DFT results

Ca4Pd5P5 (space group Cmcm, orthorhombic) by r²SCAN => average QTAIM charge of Ca 1.45 e, average QTAIM charge of Pd -0.46 e, average QTAIM charge of P -0.70 e